{"compound": "CoTaTe2", "space_group": "P21/c", "method": "r²SCAN+rVV10", "absorption of a small sphere in water (400 to 700 nm) [μm²/μm³]": 11, "absorption of a small sphere in water (700 to 1350 nm) [μm²/μm³]": 4.3}
{"compound": "Zr4PtGa3", "space_group": "Pmm2", "method": "r2SCAN", "resistivity times mean free path along worst axis [×10⁻¹⁶ Ω m²]": 46.7}
{"compound": "TiCr2Co9", "space_group": "P4/mmm", "method": "r2SCAN", "bulk modulus [GPa]": 272}
{"compound": "Sr(OH)Br", "space_group": "C2/m", "method": "r2SCAN", "isochoric specific heat at 298 K [J/(g K)]": 0.429}